Computed values

formula; space group; case; functional; result
rhombohedral LaAl3(BO3)4; R32, rhombohedral; neutral lanthanum vacancy, La-rich growth conditions; r2SCAN; "defect formation energy without geometry optimisation 15.22 eV; total magnetic moment change ΔM 3 μ_B"
monoclinic LiTl3Pa2Se6; C2/m, monoclinic; -; r²SCAN+rVV10; E_f -1.15 eV/atom
trigonal TaV2Se4S2; P3m1, trigonal; -; r²SCAN+rVV10; "magnitude of the Ta spin magnetic moment with spin-orbit coupling 0.27 μ_B; magnitude of the V spin magnetic moment with spin-orbit coupling 1.04 μ_B; net spin magnetic moment including spin–orbit interaction 0.61 μB per formula unit"
CoGaAl; Imma; -; r2SCAN; average volume per atom 14.3 Å3/atom